Simulation summary

- Tl2SnCl6 (space group Fm-3m): r²SCAN+rVV10 density 5.11 g/cm³, cohesive energy 3.09 eV/atom